compound & space group & case & method & remark & result \\
\hline
ordered RuTe$_{0.5}$Se$_{1.5}$ & No. 6 & - & r2SCAN+rVV10 & - & elastic constant (C46) 10.7 GPa \\
SrLaAgS$_3$ (strontium lanthanum silver sulfide) & No. 12 & - & DFT (PBEsol) & - & volume 24.1 Å³ per atom \\
Ag$_2$Ga$_2$TeS$_3$ & No. 5 & F$_{\mathrm{Te}}$, in the growth that favours it most & r2SCAN with HSE06 band edges & - & formation energy with Fermi level in mid gap 1.22 eV \\
VSe$_4$ (vanadium selenide) & No. 15 & - & r2SCAN+rVV10 & - & energy above hull 5 meV/atom; cohesive energy 3.66 eV/atom; density 4.98 g/cm³ \\
intermetallic Hf$_4$CoRu$_3$ & No. 47 & - & DFT (r2SCAN) & metallic, and in good metals electrons carry most of the heat & bulk over shear modulus 2.06; longitudinal sound speed 4.85 km/s; transverse sound speed 2.63 km/s; mean sound speed 2.94 km/s; Debye temperature 342 K; minimum lattice thermal conductivity 0.86 W/(m K) \\
cubic magnesium stannide & - & V$_{\mathrm{Mg}}$ & hybrid DFT (HSE06) & - & transition level above valence band (0/-1) 0.01 eV; transition level below conduction band (0/-1) 0.18 eV; transition level above valence band (-1/-2) 0.06 eV; transition level below conduction band (-1/-2) 0.14 eV \\
intermetallic Ti$_3$NbFe$_4$ & No. 123 & - & DFT (r2SCAN) & - & shear modulus 63.4 GPa; Young's modulus 160 GPa; Poisson ratio 0.26; density 6.90 g/cm³; hydrostatic bulk modulus 111 GPa; universal anisotropy index 0.14 \\
InGeSi & P-3m1 & - & DFT (r2SCAN) & - & volume 23.6 Å³ per atom \\
La$_2$CuMnO$_6$ (lanthanum copper manganese oxide) & No. 2 & - & r2SCAN+U & - & volume 11.8 Å³ per atom \\
K2Au2TiSe4 & C222 & - & HSE06+BSE & - & median energy of the optical transitions 4.561 eV \\
K4BeAs2 & R-3m & neutral Be vacancy, 49-atom cell, from the pure elements & SevenNet-l3i5 (machine-learned potential) & - & defect formation energy 1.12 eV \\
NdAu6Si2 & P4/mmm & - & DFT (r2SCAN) & - & volume 18.4 Å³ per atom \\
Pt$_2$RhTe$_6$ (platinum rhodium telluride) & No. 162 & - & r2SCAN+rVV10 & - & shear modulus 36.9 GPa; Young's modulus 91.7 GPa; Poisson ratio 0.24; density 9.44 g/cm³; hydrostatic bulk modulus 51.5 GPa; universal anisotropy index 1.7 \\
La$_3$N$_2$Br$_3$ & No. 63 & - & r2SCAN+rVV10 & - & electron mass (along a) 0.54 m_e; electron mass (along b) 2.0 m_e; electron mass (along c) 4.2 m_e \\
Y$_5$GaTe$_4$ (yttrium gallium telluride) & No. 87 & - & r2SCAN+rVV10 & - & electrons per atom (filled shells, Y 4d) 2.1; band centre from the Fermi level (filled shells, Y 4d) -3.07 eV; electrons per atom (filled shells, Ga 4s) 1.2; band centre from the Fermi level (filled shells, Ga 4s) -6.23 eV; electrons per atom (filled shells, Ga 4p) 2.7; band centre from the Fermi level (filled shells, Ga 4p) -1.39 eV \\
CaBi$_2$O$_6$ (calcium bismuth oxide) & No. 162 & - & DFT (r2SCAN) & - & hole mass (in the ab plane) 12 m_e; hole mass (along c) 2.3 m_e \\